First-principles data

Ba3Ta2O8 (01-12) (R-3m), top layer O, then Ba by r2SCAN → filled surface-state position with respect to the VB maximum 0.25 eV, empty surface state depth below EC 0.41 eV, isotropic surface stress f (tensile positive) 1.0 N/m
ScInO3 (R-3), (01-12) surface, ending in 2 O over ScIn by r2SCAN → filled surface-state position with respect to the VB maximum 0.31 eV, empty surface state depth below EC 0.24 eV, isotropic surface stress f (tensile positive) 0.3 N/m
NiV2O6 (C2/c), (100) surface, ending in 2 O over V and O by r2SCAN+U → filled surface-state position with respect to the VB maximum 0.78 eV, isotropic surface stress f (tensile positive) 0.4 N/m
YAlO3 (Pnma), (001) surface, ending in 2 O over O by r2SCAN → filled surface-state position with respect to the VB maximum 0.48 eV, empty surface state depth below EC 1.66 eV, isotropic surface stress f (tensile positive) 2.8 N/m
Sr3Pt2O6 (010) (C2/c), top layer a half-occupied layer of Pt, then PtO4 by r2SCAN → filled surface-state position with respect to the VB maximum 0.28 eV, empty surface state depth below EC 1.85 eV, isotropic surface stress f (tensile positive) 0.2 N/m
Ba2ZnWO6 (Fm-3m), (110) surface, ending in 2 O over Ba2ZnWO2 by r2SCAN → filled surface-state position with respect to the VB maximum 0.48 eV, isotropic surface stress f (tensile positive) 0.6 N/m
hexagonal La2O3 (01-11), top layer O, then La by r2SCAN → filled surface-state position with respect to the VB maximum 0.24 eV, isotropic surface stress f (tensile positive) 1.4 N/m
cubic perovskite SrSnO3 (110), top layer a half-occupied layer of O, then SrSnO by r2SCAN → filled surface-state position with respect to the VB maximum 0.30 eV, empty surface state depth below EC 0.15 eV, isotropic surface stress f (tensile positive) 1.0 N/m
CaCrP2O7 (101) (P-1), top layer a half-occupied layer of O, then Cr by r2SCAN+U → filled surface-state position with respect to the VB maximum 0.34 eV, empty surface state depth below EC 0.59 eV, isotropic surface stress f (tensile positive) 0.8 N/m
thortveitite-type Mn2P2O7 (010) (C2/m), top layer Mn, then 2 O by r2SCAN+U → filled surface-state position with respect to the VB maximum 0.14 eV, empty surface state depth below EC 0.71 eV, isotropic surface stress f (tensile positive) 0.9 N/m
BaCu2GeS4 (P3121), (10-10) surface, ending in S over S and BaCu by r2SCAN → filled surface-state position with respect to the VB maximum 0.18 eV, empty surface state depth below EC 0.16 eV, isotropic surface stress f (tensile positive) 0.2 N/m
BaSb2F8 (C2/m), (100) surface, ending in F over Sb by r2SCAN+rVV10 → filled surface-state position with respect to the VB maximum 0.20 eV, isotropic surface stress f (tensile positive) 0.6 N/m
Sr8Bi4OF2 (103) (I4/mmm), top layer a half-occupied layer of SrO, then Sr by r2SCAN+rVV10 → filled surface-state position with respect to the VB maximum 0.21 eV, empty surface state depth below EC 0.44 eV, isotropic surface stress f (tensile positive) 0.1 N/m
MgWO4 (22-1) (P2/c), top layer 0.5 O (out of MgWO4), then MgWO3.5 (out of MgWO4) and MgWO4 by r2SCAN → filled surface-state position with respect to the VB maximum 0.19 eV, isotropic surface stress f (tensile positive) 2.0 N/m
ordered Ga0.5Al1.5O3 (10-14) (R-3), top layer 4 O, then GaAl3 by r2SCAN → filled surface-state position with respect to the VB maximum 0.63 eV, empty surface state depth below EC 0.94 eV, isotropic surface stress f (tensile positive) 0.9 N/m
rutile-type MgH2 (101), top layer H, then Mg by r2SCAN → filled surface-state position with respect to the VB maximum 0.65 eV, empty surface state depth below EC 0.13 eV, isotropic surface stress f (tensile positive) 0.6 N/m
CaAs2O6 (P-31m), (10-10) surface, ending in 2 O over As by r2SCAN → filled surface-state position with respect to the VB maximum 0.59 eV, isotropic surface stress f (tensile positive) 1.6 N/m
ordered BaSe0.8S0.2 (010) (Immm), top layer Ba5Se4S, then Ba5Se4S by r2SCAN+rVV10 → filled surface-state position with respect to the VB maximum 0.17 eV, isotropic surface stress f (tensile positive) 0.7 N/m
monoclinic SiP2O7 (P21/c), (100) surface, ending in 2 O over O and O by r2SCAN → filled surface-state position with respect to the VB maximum 0.79 eV, empty surface state depth below EC 0.65 eV, isotropic surface stress f (tensile positive) 0.8 N/m
Ti2Ni2GaSb (101) (I-42d), top layer a half-occupied layer of Ni, then TiSb, Ni and TiGa by r2SCAN → filled surface-state position with respect to the VB maximum 0.27 eV, empty surface state depth below EC 0.14 eV, isotropic surface stress f (tensile positive) 1.8 N/m
ordered Ga0.5Al0.5F3 (01-12) (R-3), top layer F, then 2 F by r2SCAN → filled surface-state position with respect to the VB maximum 2.16 eV, empty surface state depth below EC 0.24 eV, isotropic surface stress f (tensile positive) 0.6 N/m
RbVBr3 (10-10) (P63cm), top layer a half-occupied layer of Br, then RbVBr by r2SCAN+U+rVV10 → filled surface-state position with respect to the VB maximum 0.45 eV, isotropic surface stress f (tensile positive) -0.1 N/m
Ag(AsF6)F (001) (Pnma), top layer 2 F, then F, As (out of AsF2), F, 2 F (out of AsF2) and F by r2SCAN (remark: The electron affinity lies outside the usual range, so it may be wrong) → filled surface-state position with respect to the VB maximum 0.34 eV, isotropic surface stress f (tensile positive) 0.1 N/m
SrMgP3O2N5 (10-1) (P21/c), top layer P, then 2 N, O, SrMgN, P2O, 2 N, 2 N, P2O, SrMgN, O, 2 N, P, P, 2 N, O, SrMgN and P2O by r2SCAN → filled surface-state position with respect to the VB maximum 0.80 eV, empty surface state depth below EC 1.48 eV, isotropic surface stress f (tensile positive) -1.0 N/m
ordered Sn0.25Ge0.75O2 (001) (Immm), top layer 2 O, then SnGe3O4 by r2SCAN → filled surface-state position with respect to the VB maximum 0.42 eV, isotropic surface stress f (tensile positive) 1.1 N/m
Sr6CaSn(BO3)6 (11-20) (R-3), top layer O, then a half-occupied layer of Sr and Sr by r2SCAN → filled surface-state position with respect to the VB maximum 0.44 eV, isotropic surface stress f (tensile positive) 0.3 N/m